## GeO2 in I4_1/amd
MS-PBEl results
unit cell volume (Z = 4): 126.9 Å³

## MgTe in Fm-3m
PBEsol+D3(BJ) results
unit cell volume (Z = 4): 196.8 Å³

## Mn3Te4 in Fd-3m
r2SCAN results
unit cell volume (Z = 8): 1589 Å³
volume per atom: 28.38 Å³

## Ti2RuSi2 in P4/mbm
PET-OMAD-S (machine-learned potential) results
unit cell volume: 142.0 Å³
number of atoms in the cell: 10

## Ga8Si in P2_1/c
r2SCAN results
unit cell volume (72 atoms): 1394 Å³

## Ru4NiSi5 in C2/m
PBEsol results
unit cell volume (Z = 2): 243.0 Å³

## BaSrZrTiO6 in I-4
SevenNet-0+D3(BJ) (machine-learned potential) results
unit cell volume: 270.7 Å³
number of atoms in the cell: 20
volume per atom: 13.54 Å³

## Sc6PuO12 in R-3
r2SCAN results
unit cell volume (hexagonal axes): 672.0 Å³
number of formula units Z: 3
volume per atom: 11.79 Å³

## ThCo2 in P6/mmm
r2SCAN results
unit cell volume (3 atoms): 56.04 Å³

## AlB2N3 in P3m1
PET-OMAD-S (machine-learned potential) results
unit cell volume: 44.29 Å³
number of atoms in the cell: 6
volume per atom: 7.382 Å³

## rocksalt LaSb
PBEsol results
unit cell volume (Z = 4): 268.7 Å³

## C13H14ClN5 in P-1
r2SCAN+rVV10 results
unit cell volume (66 atoms): 589.4 Å³
volume per atom: 8.930 Å³

## Ba2CuAu3Bi4 in P-4m2
r2SCAN+rVV10 results
unit cell volume (Z = 1): 278.4 Å³

## NbMn4Mg in F-43m
PBEsol results
unit cell volume (24 atoms): 302.5 Å³

## CoFeCl6 in Fdd2
r2SCAN+U+rVV10 results
unit cell volume: 1453 Å³
number of atoms in the cell: 64

## HfZrAl2 in Amm2
PBEsol results
unit cell volume: 150.8 Å³
number of formula units Z: 2